Simulation summary

We ran DFT-r2SCAN on trigonal Mn2Al2Ge [P-3m1, No. 164] (remark: another spin order may be lower) and found that its magnetic moment is 5.13 μB per formula unit.

When Mn2O(PO4) [C2/c] is calculated with r2SCAN+U, the total magnetic moment is 0.00 μB/formula unit.

When rhombohedral CsHSO3 [R3m, No. 160] is calculated with DFT-PBE, the magnetic moment per formula unit is 0.00 μB.

We ran r2SCAN+U+rVV10 on CoMoCl6 [P1] (remark: the magnetic order is undecided) and found that its net magnetic moment is 1.00 μB per formula unit.

We ran HISS on monoclinic Zn2VO4 [C2/m, No. 12] and found that its net magnetic moment is 1.00 μB per formula unit.

When orthorhombic Ag2SiTe3 [Imm2, No. 44] is calculated with r2SCAN+rVV10, the magnetic moment per formula unit is 0.00 μB.

We ran DFT-PBE on triclinic CsGaSi2S6 [P1, No. 1] and found that its total magnetic moment is 0.00 μB/formula unit.

When perovskite MnVO3 is calculated with r2SCAN+U, the total magnetic moment is 0.00 μB/formula unit.

We ran DFT-r2SCAN on FePt2Ni [P4/mmm] and found that its magnetic moment is 5.09 μB per formula unit.

When tetragonal Mg3Sc4Rh [P4/mmm, No. 123] is calculated with DFT-PBEsol (remark: doubtful), the net magnetic moment per formula unit is 0.16 μB.

When monoclinic Cs7Mo3O13 [P21/m, No. 11] is calculated with r2SCAN+U (remark: the magnetic order is undecided), the magnetic moment is 1.00 μB per formula unit.

When CePdCuGe2 [I-4m2] is calculated with DFT-r2SCAN, the magnetic moment is 0.00 μB per formula unit.